Simulation summary

Formula; Symmetry; Theory; Volume of the conventional unit cell [Å³]; Number of atoms in the cell
HfSi5Ge6; No. 5; DFT (PBEsol); 539.0; 24